Simulation summary

ZrNbGe (space group P4/nmm) / r2SCAN / bare conduction-electron plasma energy E_p: 4.19 eV / smallest eigenvalue of the unscreened plasma frequency tensor: 2.74 eV / lowest volume plasmon energy E_p: 18.06 eV / absorptance averaged over the solar spectrum in the opaque limit: 44 % / daylight transmittance of a 10 nm film: 23 % / hyperbolic bandwidth: 0.00 eV
Ti5Cu (space group P-62m) / r2SCAN / bare conduction-electron plasma energy E_p: 2.38 eV / smallest eigenvalue of the unscreened plasma frequency tensor: 2.10 eV / lowest volume plasmon energy E_p: 15.39 eV / Q_LSP (−ε′/ε″) at 633 nm: 0.12 / absorptance averaged over the solar spectrum in the opaque limit: 38 % / daylight transmittance of a 10 nm film: 19 %
Na4HgTl3 (space group P-4m2) / r2SCAN / bare conduction-electron plasma energy E_p: 3.43 eV / smallest eigenvalue of the unscreened plasma frequency tensor: 3.12 eV / lowest volume plasmon energy E_p: 9.43 eV / Q_LSP (−ε′/ε″) at 633 nm: 0.55 / absorptance averaged over the solar spectrum in the opaque limit: 36 % / daylight transmittance of a 10 nm film: 20 %
PaRuPt2 (space group P4/mmm) / r2SCAN / bare conduction-electron plasma energy E_p: 4.65 eV / smallest eigenvalue of the unscreened plasma frequency tensor: 4.47 eV / lowest volume plasmon energy E_p: 14.50 eV / absorptance averaged over the solar spectrum in the opaque limit: 47 % / daylight transmittance of a 10 nm film: 22 % / hyperbolic bandwidth: 0.00 eV
AcNiSbH (space group P3m1) / r2SCAN / bare conduction-electron plasma energy E_p: 3.70 eV / smallest eigenvalue of the unscreened plasma frequency tensor: 3.48 eV / lowest volume plasmon energy E_p: 12.73 eV / absorptance averaged over the solar spectrum in the opaque limit: 60 % / daylight transmittance of a 10 nm film: 49 % / hyperbolic bandwidth: 0.00 eV
cubic Laves phase TaCr2 / r2SCAN / bare conduction-electron plasma energy E_p: 4.21 eV / lowest volume plasmon energy E_p: 10.28 eV / absorptance averaged over the solar spectrum in the opaque limit: 39 % / daylight transmittance of a 10 nm film: 8 % / mean interband ε″ (800–2500 nm): 30
Y6BiTe5 (space group C2/m) / r2SCAN+rVV10 / bare conduction-electron plasma energy E_p: 4.70 eV / smallest eigenvalue of the unscreened plasma frequency tensor: 4.46 eV / lowest volume plasmon energy E_p: 15.85 eV / absorptance averaged over the solar spectrum in the opaque limit: 49 % / daylight transmittance of a 10 nm film: 72 % / hyperbolic bandwidth: 0.00 eV
YNb2Fe2 (space group I4/mmm) / r2SCAN / bare conduction-electron plasma energy E_p: 3.29 eV / smallest eigenvalue of the unscreened plasma frequency tensor: 2.67 eV / lowest volume plasmon energy E_p: 14.98 eV / absorptance averaged over the solar spectrum in the opaque limit: 43 % / daylight transmittance of a 10 nm film: 17 % / hyperbolic bandwidth: 0.00 eV
Rh3BiH (space group Pm-3m) / r2SCAN / bare conduction-electron plasma energy E_p: 3.38 eV / lowest volume plasmon energy E_p: 17.12 eV / absorptance averaged over the solar spectrum in the opaque limit: 39 % / daylight transmittance of a 10 nm film: 7 % / mean interband ε″ (800–2500 nm): 19
CaLa2GaO (space group P4/mmm) / r2SCAN / bare conduction-electron plasma energy E_p: 3.06 eV / smallest eigenvalue of the unscreened plasma frequency tensor: 2.47 eV / lowest volume plasmon energy E_p: 7.85 eV / Q_LSP (−ε′/ε″) at 633 nm: 0.16 / absorptance averaged over the solar spectrum in the opaque limit: 46 % / daylight transmittance of a 10 nm film: 30 %
Ti2Zn3Ga3 (space group Pmmm) / r2SCAN / bare conduction-electron plasma energy E_p: 4.95 eV / smallest eigenvalue of the unscreened plasma frequency tensor: 4.85 eV / lowest volume plasmon energy E_p: 15.05 eV / absorptance averaged over the solar spectrum in the opaque limit: 48 % / daylight transmittance of a 10 nm film: 20 % / hyperbolic bandwidth: 0.00 eV
LaCu2Au10 (space group Fmmm) / r2SCAN / bare conduction-electron plasma energy E_p: 4.55 eV / smallest eigenvalue of the unscreened plasma frequency tensor: 4.03 eV / Q_LSP (−ε′/ε″) at 633 nm: 0.71 / absorptance averaged over the solar spectrum in the opaque limit: 32 % / daylight transmittance of a 10 nm film: 33 % / hyperbolic bandwidth: 0.00 eV
BaMgIn2Ge (space group Imm2) / r2SCAN / bare conduction-electron plasma energy E_p: 2.56 eV / smallest eigenvalue of the unscreened plasma frequency tensor: 2.21 eV / lowest volume plasmon energy E_p: 11.22 eV / absorptance averaged over the solar spectrum in the opaque limit: 45 % / daylight transmittance of a 10 nm film: 19 % / hyperbolic bandwidth: 0.00 eV
Mg3Ir3Cu2B (space group P-62m) / r2SCAN / bare conduction-electron plasma energy E_p: 4.10 eV / smallest eigenvalue of the unscreened plasma frequency tensor: 3.59 eV / lowest volume plasmon energy E_p: 8.16 eV / absorptance averaged over the solar spectrum in the opaque limit: 44 % / daylight transmittance of a 10 nm film: 31 % / hyperbolic bandwidth: 0.00 eV
Mg2PtSi2 (space group P4/mbm) / r2SCAN / bare conduction-electron plasma energy E_p: 4.04 eV / smallest eigenvalue of the unscreened plasma frequency tensor: 2.85 eV / lowest volume plasmon energy E_p: 15.91 eV / absorptance averaged over the solar spectrum in the opaque limit: 47 % / daylight transmittance of a 10 nm film: 30 % / hyperbolic bandwidth: 0.64 eV
Mn3Pt (space group P63/mmc) / r2SCAN / bare conduction-electron plasma energy E_p: 3.63 eV / lowest volume plasmon energy E_p: 11.17 eV / absorptance averaged over the solar spectrum in the opaque limit: 44 % / daylight transmittance of a 10 nm film: 20 % / mean interband ε″ (800–2500 nm): 30
AuZn6Ga12 (space group R-3) / r2SCAN / bare conduction-electron plasma energy E_p: 5.28 eV / smallest eigenvalue of the unscreened plasma frequency tensor: 5.12 eV / lowest volume plasmon energy E_p: 13.54 eV / Q_LSP (−ε′/ε″) at 633 nm: 0.98 / absorptance averaged over the solar spectrum in the opaque limit: 19 % / daylight transmittance of a 10 nm film: 11 %
RuPd2In3 (space group P4/mmm) / r2SCAN / bare conduction-electron plasma energy E_p: 5.39 eV / smallest eigenvalue of the unscreened plasma frequency tensor: 5.13 eV / lowest volume plasmon energy E_p: 12.27 eV / Q_LSP (−ε′/ε″) at 633 nm: 0.48 / absorptance averaged over the solar spectrum in the opaque limit: 41 % / daylight transmittance of a 10 nm film: 40 %
Ca2Cu3Ge (space group P63/mmc) / r2SCAN / bare conduction-electron plasma energy E_p: 3.50 eV / lowest volume plasmon energy E_p: 12.53 eV / Q_LSP (−ε′/ε″) at 633 nm: 0.18 / absorptance averaged over the solar spectrum in the opaque limit: 42 % / daylight transmittance of a 10 nm film: 27 % / hyperbolic bandwidth: 0.00 eV
PaPtCu (space group P63/mmc) / r2SCAN / bare conduction-electron plasma energy E_p: 3.33 eV / smallest eigenvalue of the unscreened plasma frequency tensor: 2.90 eV / lowest volume plasmon energy E_p: 13.58 eV / absorptance averaged over the solar spectrum in the opaque limit: 44 % / daylight transmittance of a 10 nm film: 21 % / hyperbolic bandwidth: 0.00 eV
Lu2Zn17 (space group R-3m) / r2SCAN / bare conduction-electron plasma energy E_p: 4.54 eV / smallest eigenvalue of the unscreened plasma frequency tensor: 4.46 eV / lowest volume plasmon energy E_p: 12.56 eV / Q_LSP (−ε′/ε″) at 633 nm: 0.07 / absorptance averaged over the solar spectrum in the opaque limit: 34 % / daylight transmittance of a 10 nm film: 14 %
Ca5Zn (space group P4/mmm) / r2SCAN / bare conduction-electron plasma energy E_p: 4.07 eV / smallest eigenvalue of the unscreened plasma frequency tensor: 3.85 eV / lowest volume plasmon energy E_p: 3.96 eV / transparency bandwidth above the plasmon resonance: 0.00 eV / Q_LSP (−ε′/ε″) at 633 nm: 2.0 / absorptance averaged over the solar spectrum in the opaque limit: 26 %
ZrW6Mo5 (space group Immm) / r2SCAN / bare conduction-electron plasma energy E_p: 6.06 eV / smallest eigenvalue of the unscreened plasma frequency tensor: 5.76 eV / lowest volume plasmon energy E_p: 15.25 eV / Q_LSP (−ε′/ε″) at 633 nm: 0.05 / absorptance averaged over the solar spectrum in the opaque limit: 35 % / daylight transmittance of a 10 nm film: 17 %
CaIr2In3 (space group Cmcm) / r2SCAN / bare conduction-electron plasma energy E_p: 3.66 eV / smallest eigenvalue of the unscreened plasma frequency tensor: 3.17 eV / lowest volume plasmon energy E_p: 11.75 eV / Q_LSP (−ε′/ε″) at 633 nm: 0.03 / absorptance averaged over the solar spectrum in the opaque limit: 44 % / daylight transmittance of a 10 nm film: 37 %
Pt6CuSn (space group Fm-3m) / r2SCAN / bare conduction-electron plasma energy E_p: 4.29 eV / Q_LSP (−ε′/ε″) at 633 nm: 0.17 / absorptance averaged over the solar spectrum in the opaque limit: 35 % / daylight transmittance of a 10 nm film: 15 % / mean interband ε″ (800–2500 nm): 55
Zr10GeBi6 (space group P-31m) / r2SCAN / bare conduction-electron plasma energy E_p: 2.22 eV / smallest eigenvalue of the unscreened plasma frequency tensor: 1.82 eV / lowest volume plasmon energy E_p: 16.99 eV / absorptance averaged over the solar spectrum in the opaque limit: 46 % / daylight transmittance of a 10 nm film: 26 % / hyperbolic bandwidth: 0.00 eV
InSb4Te7 (space group P-3m1) / r2SCAN+rVV10 / bare conduction-electron plasma energy E_p: 1.46 eV / smallest eigenvalue of the unscreened plasma frequency tensor: 0.89 eV / lowest volume plasmon energy E_p: 16.09 eV / interband transition threshold: 0.33 eV / absorptance averaged over the solar spectrum in the opaque limit: 35 % / daylight transmittance of a 10 nm film: 9 %
MgAl2 (space group Fd-3m) / r2SCAN / bare conduction-electron plasma energy E_p: 8.18 eV / lowest volume plasmon energy E_p: 14.17 eV / Q_LSP (−ε′/ε″) at 633 nm: 1.3 / absorptance averaged over the solar spectrum in the opaque limit: 15 % / daylight transmittance of a 10 nm film: 10 % / mean interband ε″ (800–2500 nm): 69
Y2Ni3 (space group Fdd2) / r2SCAN / bare conduction-electron plasma energy E_p: 1.98 eV / smallest eigenvalue of the unscreened plasma frequency tensor: 1.74 eV / lowest volume plasmon energy E_p: 8.63 eV / Q_LSP (−ε′/ε″) at 633 nm: 0.18 / absorptance averaged over the solar spectrum in the opaque limit: 40 % / daylight transmittance of a 10 nm film: 23 %
ScHfRh2 (space group P4/mmm) / r2SCAN / bare conduction-electron plasma energy E_p: 5.84 eV / smallest eigenvalue of the unscreened plasma frequency tensor: 5.64 eV / lowest volume plasmon energy E_p: 12.14 eV / Q_LSP (−ε′/ε″) at 633 nm: 0.26 / absorptance averaged over the solar spectrum in the opaque limit: 44 % / daylight transmittance of a 10 nm film: 47 %
La2Cu4Ge3As (space group P4mm) / r2SCAN / bare conduction-electron plasma energy E_p: 3.12 eV / smallest eigenvalue of the unscreened plasma frequency tensor: 1.93 eV / lowest volume plasmon energy E_p: 14.88 eV / absorptance averaged over the solar spectrum in the opaque limit: 46 % / daylight transmittance of a 10 nm film: 24 % / hyperbolic bandwidth: 0.00 eV
Y2RhGe3 (space group Pmm2) / r2SCAN / bare conduction-electron plasma energy E_p: 3.59 eV / smallest eigenvalue of the unscreened plasma frequency tensor: 2.89 eV / lowest volume plasmon energy E_p: 15.43 eV / absorptance averaged over the solar spectrum in the opaque limit: 45 % / daylight transmittance of a 10 nm film: 26 % / hyperbolic bandwidth: 0.00 eV